Simulation summary

Calculations on the La 3d level in LaCu₂ (P6/mmm) (reference: fcc lanthanum, in space group 225) with r2SCAN yield a core-level shift excluding final-state screening of -0.09 eV.
Calculations on the La 3d core level of LaPd4CuIn2 (R-3m) (reference: fcc lanthanum, in space group 225) with r2SCAN yield a core-level shift excluding final-state screening of 0.04 eV.
With r2SCAN, we obtain for the Ce 3d level in fluorite CeO₂ (reference: α-cerium, in space group 225) a core-level shift excluding final-state screening of -0.02 eV.
Calculations on the La 3d level in K2NiF4-type La₂NiO₄ (reference: fcc lanthanum, in space group 225) with r2SCAN yield a core-level shift excluding final-state screening of -1.29 eV.